DFT results

With r2SCAN, we obtain for orthorhombic Au2Ga3La3 [No. 63] an absorptive part of the interband relative permittivity at 3 eV of 8.2 and an absorptive part of the interband relative permittivity at 5 eV of 8.8.

Calculations on tetragonal Ba2Pd4Sb3Sn [No. 115] with r2SCAN yield an absorptive part of the interband relative permittivity at 3 eV of 7.2 and an absorptive part of the interband relative permittivity at 5 eV of 7.1.